Crystal & Symmetry & Functional & Result \\
\hline
monoclinic Al$_2$O$_3$(100)/CuGaTe$_2$(103) heterojunction & - & r2SCAN+rVV10 with HSE06 band edges & VBM of the film relative to the substrate -3.13 eV; CBM of the film relative to the substrate 2.31 eV \\
Sr$_3$CaCu$_4$O$_8$ & Pmmm & r2SCAN & rigidity modulus 73.5 GPa; Young modulus 185 GPa; Poisson coefficient 0.26; mass density 5.56 g/cm3; bulk modulus 120 GPa; universal anisotropy index A^U 0.83 \\